Calculated properties

r2SCAN gives ScVF6 (Fm-3m) a unit cell volume (Z = 4) of 491.5 Å³.
r2SCAN predicts that rhombohedral BiTl₃ (R-3m) has a unit cell volume (hexagonal axes, 12 atoms) of 371.0 Å³.